First-principles data

CrSrN$_{2}$ in P2$_{1}$/c, no. 14 by r2SCAN meta-GGA → elastic tensor component C$_{46}$ 5.4 GPa
N$_{8}$H$_{20}$P$_{4}$O$_{12}$ in P$\bar{1}$, no. 2 by r2SCAN+rVV10 → elastic tensor component C$_{44}$ 12.0 GPa, elastic tensor component C$_{55}$ 14.7 GPa, elastic tensor component C$_{66}$ 8.7 GPa, elastic tensor component C$_{14}$ 0.1 GPa, elastic tensor component C$_{15}$ -11.2 GPa, elastic tensor component C$_{16}$ -6.7 GPa
h-Fe$_{3}$O$_{4}$ in Cmcm, no. 63 by r2SCAN+U → elastic tensor component C$_{11}$ 386 GPa, elastic tensor component C$_{12}$ 122 GPa, elastic tensor component C$_{13}$ 123 GPa, elastic tensor component C$_{22}$ 351 GPa, elastic tensor component C$_{23}$ 126 GPa, elastic tensor component C$_{33}$ 302 GPa
SnFeZnLaO$_{6}$ in Pc, no. 7 by r2SCAN+U → elastic tensor component C$_{11}$ 290 GPa, elastic tensor component C$_{12}$ 96.1 GPa, elastic tensor component C$_{13}$ 131 GPa, elastic tensor component C$_{22}$ 149 GPa, elastic tensor component C$_{23}$ 127 GPa, elastic tensor component C$_{33}$ 253 GPa
Cu$_{3}$Pt$_{2}$Ni$_{3}$ in Pmmm, no. 47 by r2SCAN meta-GGA → elastic tensor component C$_{11}$ 264 GPa, elastic tensor component C$_{12}$ 180 GPa, elastic tensor component C$_{13}$ 164 GPa, elastic tensor component C$_{22}$ 264 GPa, elastic tensor component C$_{23}$ 179 GPa, elastic tensor component C$_{33}$ 261 GPa
AlHg$_{2}$CuS$_{4}$ in I$\bar{4}$, no. 82 by r2SCAN meta-GGA → elastic tensor component C$_{11}$ 92.7 GPa, elastic tensor component C$_{12}$ 62.9 GPa, elastic tensor component C$_{13}$ 61.4 GPa, elastic tensor component C$_{33}$ 86.1 GPa, elastic tensor component C$_{44}$ 33.1 GPa, elastic tensor component C$_{66}$ 33.5 GPa
CsAlH4 in Pnma by r2SCAN meta-GGA → elastic tensor component C$_{11}$ 16.0 GPa, elastic tensor component C$_{12}$ 11.2 GPa, elastic tensor component C$_{13}$ 4.0 GPa, elastic tensor component C$_{22}$ 15.1 GPa, elastic tensor component C$_{23}$ 4.1 GPa, elastic tensor component C$_{33}$ 19.1 GPa
IrCr$_{2}$B$_{2}$ in Pnnm, no. 58 by r2SCAN meta-GGA → elastic tensor component C$_{44}$ 168 GPa, elastic tensor component C$_{55}$ 164 GPa, elastic tensor component C$_{66}$ 164 GPa
Pd$_{7}$Tb$_{3}$P$_{4}$ in C2/m, no. 12 by r2SCAN meta-GGA → elastic tensor component C$_{44}$ 67.6 GPa, elastic tensor component C$_{55}$ 51.9 GPa, elastic tensor component C$_{66}$ 62.1 GPa, elastic tensor component C$_{15}$ -6.8 GPa, elastic tensor component C$_{25}$ -3.0 GPa, elastic tensor component C$_{35}$ 6.4 GPa
Zn$_{2}$PdLa in Cmcm, no. 63 by r2SCAN meta-GGA → elastic tensor component C$_{11}$ 128 GPa, elastic tensor component C$_{12}$ 61.7 GPa, elastic tensor component C$_{13}$ 87.6 GPa, elastic tensor component C$_{22}$ 131 GPa, elastic tensor component C$_{23}$ 41.1 GPa, elastic tensor component C$_{33}$ 90.7 GPa
Co$_{6}$TiGe$_{6}$ in P6/mmm, no. 191 by r2SCAN meta-GGA → elastic tensor component C$_{11}$ 328 GPa, elastic tensor component C$_{12}$ 101 GPa, elastic tensor component C$_{13}$ 109 GPa, elastic tensor component C$_{33}$ 442 GPa, elastic tensor component C$_{44}$ 98.8 GPa
ordered Zr$_{0.25}$Ti$_{0.75}$ in Pmmn, no. 59 by r2SCAN meta-GGA → elastic tensor component C$_{44}$ 38.9 GPa, elastic tensor component C$_{55}$ 43.8 GPa, elastic tensor component C$_{66}$ 44.5 GPa
InSrAsO in P6$_{3}$mc, no. 186 by r2SCAN meta-GGA → elastic tensor component C$_{11}$ 114 GPa, elastic tensor component C$_{12}$ 44.8 GPa, elastic tensor component C$_{13}$ 33.9 GPa, elastic tensor component C$_{33}$ 77.2 GPa, elastic tensor component C$_{44}$ 29.0 GPa
Pd$_{2}$Mg$_{5}$Ca in Immm, no. 71 by r2SCAN meta-GGA → elastic tensor component C$_{11}$ 61.0 GPa, elastic tensor component C$_{12}$ 37.1 GPa, elastic tensor component C$_{13}$ 41.7 GPa, elastic tensor component C$_{22}$ 93.6 GPa, elastic tensor component C$_{23}$ 33.1 GPa, elastic tensor component C$_{33}$ 63.7 GPa
Al$_{2}$CaGe$_{2}$O$_{8}$ in P$\bar{3}$, no. 147 by r2SCAN meta-GGA → elastic tensor component C$_{15}$ 6.9 GPa
W$_{2}$O$_{2}$Te$_{3}$Se$_{4}$Cl$_{8}$ in Cc, no. 9 by r2SCAN+U+rVV10 → elastic tensor component C$_{46}$ -2.4 GPa
Gd3NbO7 in Pnma by r2SCAN meta-GGA → elastic tensor component C$_{11}$ 264 GPa, elastic tensor component C$_{12}$ 119 GPa, elastic tensor component C$_{13}$ 69.3 GPa, elastic tensor component C$_{22}$ 272 GPa, elastic tensor component C$_{23}$ 92.6 GPa, elastic tensor component C$_{33}$ 164 GPa
Pt$_{4}$Ni$_{4}$Mo in I4/mmm, no. 139 by r2SCAN meta-GGA → elastic tensor component C$_{11}$ 359 GPa, elastic tensor component C$_{12}$ 137 GPa, elastic tensor component C$_{13}$ 195 GPa, elastic tensor component C$_{33}$ 352 GPa, elastic tensor component C$_{44}$ 118 GPa, elastic tensor component C$_{66}$ 61.8 GPa
CoRe$_{2}$O$_{8}$·4H$_{2}$O in P$\bar{1}$, no. 2 by r2SCAN+U+rVV10 → elastic tensor component C$_{44}$ 16.3 GPa, elastic tensor component C$_{55}$ 12.7 GPa, elastic tensor component C$_{66}$ 20.5 GPa, elastic tensor component C$_{14}$ -2.0 GPa, elastic tensor component C$_{15}$ 1.6 GPa, elastic tensor component C$_{16}$ -7.0 GPa
Mn$_{2}$Ca$_{4}$O$_{7}$ in Cmce, no. 64 by r2SCAN+U → elastic tensor component C$_{11}$ 257 GPa, elastic tensor component C$_{12}$ 90.6 GPa, elastic tensor component C$_{13}$ 83.9 GPa, elastic tensor component C$_{22}$ 137 GPa, elastic tensor component C$_{23}$ 87.7 GPa, elastic tensor component C$_{33}$ 162 GPa
PtPd$_{2}$Ti$_{3}$ in P4/mmm, no. 123 by r2SCAN meta-GGA → elastic tensor component C$_{11}$ 314 GPa, elastic tensor component C$_{12}$ 71.2 GPa, elastic tensor component C$_{13}$ 139 GPa, elastic tensor component C$_{33}$ 285 GPa, elastic tensor component C$_{44}$ 88.4 GPa, elastic tensor component C$_{66}$ 34.3 GPa
ordered CaHf$_{0.5}$Ti$_{0.5}$N$_{2}$ in P2/m, no. 10 by r2SCAN meta-GGA → elastic tensor component C$_{11}$ 389 GPa, elastic tensor component C$_{12}$ 94.2 GPa, elastic tensor component C$_{13}$ 77.4 GPa, elastic tensor component C$_{22}$ 387 GPa, elastic tensor component C$_{23}$ 78.7 GPa, elastic tensor component C$_{33}$ 393 GPa
CdP$_{4}$ in P2$_{1}$/c, no. 14 by r2SCAN meta-GGA → elastic tensor component C$_{46}$ -1.9 GPa
Pd3Au5 in Cmmm by r2SCAN meta-GGA → elastic tensor component C$_{44}$ 30.5 GPa, elastic tensor component C$_{55}$ 60.5 GPa, elastic tensor component C$_{66}$ 59.4 GPa